When Rh3PdTe6 (space group R3) is calculated with r²SCAN (remark: metallic, and in good metals electrons carry most of the heat), the bulk over shear modulus is 3.29, the longitudinal sound speed is 4.07 km/s, the transverse sound speed is 1.89 km/s, the mean sound speed is 2.13 km/s, the Debye temperature is 221 K and the minimum lattice thermal conductivity is 0.53 W/(m K). We ran r²SCAN on Nb6PdSn (space group Cmmm) (remark: metallic, and in good metals electrons carry most of the heat) and found that its bulk over shear modulus is 3.00, its longitudinal sound speed is 5.34 km/s, its transverse sound speed is 2.56 km/s, its mean sound speed is 2.88 km/s, its Debye temperature is 328 K and its minimum lattice thermal conductivity is 0.85 W/(m K). We ran r2SCAN+U on Fe4La3CaO12 (space group Pm) (remark: metallic, and in good metals electrons carry most of the heat) and found that its bulk over shear modulus is 2.15, its longitudinal sound speed is 6.78 km/s, its transverse sound speed is 3.63 km/s, its mean sound speed is 4.05 km/s, its Debye temperature is 529 K and its minimum lattice thermal conductivity is 1.5 W/(m K). When TaRhNiO6 (space group P42nm) is calculated with r2SCAN+U, the bulk over shear modulus is 2.21, the longitudinal sound speed is 6.61 km/s, the transverse sound speed is 3.51 km/s, the mean sound speed is 3.92 km/s, the Debye temperature is 529 K and the minimum lattice thermal conductivity is 1.6 W/(m K). When Sn2PdSc2 (space group C2/m) is calculated with r²SCAN (remark: metallic, and in good metals electrons carry most of the heat), the bulk over shear modulus is 2.59, the longitudinal sound speed is 4.51 km/s, the transverse sound speed is 2.28 km/s, the mean sound speed is 2.55 km/s, the Debye temperature is 273 K and the minimum lattice thermal conductivity is 0.65 W/(m K). When C14 Os2Nd is calculated with r²SCAN (remark: metallic, and in good metals electrons carry most of the heat), the bulk over shear modulus is 5.18, the longitudinal sound speed is 4.08 km/s, the transverse sound speed is 1.60 km/s, the mean sound speed is 1.81 km/s, the Debye temperature is 203 K and the minimum lattice thermal conductivity is 0.57 W/(m K). We ran r²SCAN on Zn2MnBa2As2O2 (space group I4/mmm) and found that its bulk over shear modulus is 1.57, its longitudinal sound speed is 4.53 km/s, its transverse sound speed is 2.66 km/s, its mean sound speed is 2.95 km/s, its Debye temperature is 327 K and its minimum lattice thermal conductivity is 0.76 W/(m K). We ran r²SCAN on IrSrO3 (space group Cmcm) and found that its bulk over shear modulus is 2.05, its longitudinal sound speed is 5.67 km/s, its transverse sound speed is 3.08 km/s, its mean sound speed is 3.44 km/s, its Debye temperature is 443 K and its minimum lattice thermal conductivity is 1.2 W/(m K).